First-principles data

compound; symmetry; theory; B0 [GPa]
Mn2FeIr9; P4/mmm; DFT (r2SCAN); 292